Simulation summary

We ran r²SCAN+U on BaMgVF7 (space group P21/c) and found that its electron density-of-states effective mass is 30 m0, its Nc at 300 K is 4.1e+21 per cm³, its energy of the next same-spin conduction band above the lowest conduction band is 0.00 eV, its energy distance to the bottom of the conduction band of opposite spin is 1.25 eV, its density of states effective mass of holes is 26 m0 and its valence band effective density of states Nv at 300 K is 3.2e+21 per cm³.

We ran r²SCAN on a (110)-oriented Ni2TaAl surface (space group Fm-3m, no. 225) (remark: on (110), with the saddle 0.62 eV below the gas) and found that its DFT-r2SCAN reaction barrier for NH3 dissociation starting from the free molecule and clean surface is 0.00 eV.

When InVF6 (space group R-3, no. 148) is calculated with r²SCAN with spin–orbit coupling, the μ₀M_spin is 0.21 T.

When Bi2PdHfO6 (space group Pc, no. 7) is calculated with r²SCAN+rVV10, the formation energy is -1.91 eV/atom.